DFT results

At the r²SCAN level, GaSnF5 (space group C2/c) (remark: has imaginary modes) shows a most negative phonon frequency of -71 cm^-1, a phonon cutoff frequency of 595 cm^-1 and a highest zone-center longitudinal optical phonon frequency of 595 cm^-1.
At the r²SCAN level, antifluorite dipotassium hexachloropalladate (remark: has imaginary modes) shows a most negative phonon frequency of -13 cm^-1, a phonon cutoff frequency of 357 cm^-1 and a highest zone-center longitudinal optical phonon frequency of 355 cm^-1.
According to r²SCAN, Ca₃AgO₄ (space group Pm-3m) (remark: has imaginary modes) has a most negative phonon frequency of -282 cm^-1.
At the r²SCAN level, BaCu₂SiS₄ (space group I222) (remark: has imaginary modes) shows a most negative phonon frequency of -32 cm^-1, a phonon cutoff frequency of 526 cm^-1 and a highest zone-center longitudinal optical phonon frequency of 526 cm^-1.